Simulation summary

1. PrIr₂Ge₂ in P4/nmm: r2SCAN Cv(50 K) 45.0 J/(mol K), Cv(100 K) 86.5 J/(mol K), Cv(200 K) 112.5 J/(mol K), Cv(298 K) 119.0 J/(mol K), Cv(600 K) 123.0 J/(mol K), Cv(1000 K) 124.0 J/(mol K)